| Formula | Symmetry | Method | Stiffness matrix element C11 [GPa] | Stiffness matrix element C12 [GPa] | Stiffness matrix element C13 [GPa] | Stiffness matrix element C22 [GPa] | Stiffness matrix element C23 [GPa] | Stiffness matrix element C33 [GPa] |
|---|---|---|---|---|---|---|---|---|
| Ba5Bi2 | C2/c, no. 15 | r2SCAN+rVV10 | 29.4 | 10.2 | 15.3 | 24.2 | 14.4 | 40.4 |